GeNi₆Si (P4/mmm); r²SCAN+rVV10; ΔH_f -0.36 eV/atom
InN₂Sc₂ (Pmmn); r2SCAN; ΔH_f -1.73 eV/atom
Au₃Sc₄Sn (R3̄m); r2SCAN; ΔH_f -0.79 eV/atom
Y5Ga3 (P4/ncc); r2SCAN; ΔH_f -0.60 eV/atom